{"formula": "Ba5ZnAl5", "sg": "P-6m2", "xc": "r2SCAN", "ΔH_f [eV per atom]": -0.26}
{"formula": "intermetallic TiNiZn", "sg": "P-62m", "xc": "r2SCAN", "ΔH_f [eV per atom]": -0.34}